Calculated properties

Formula; Space group; Method; Result
Cmcm NiB(010) on P42/nmc HfO2(001); -; r2SCAN+rVV10; "shortest distance across 1.98 Å; interface dipole 0.37 eV"
F6 O10 Sn13; C2/c; r2SCAN meta-GGA; calculated least direct gap with spin-orbit coupling 2.50 eV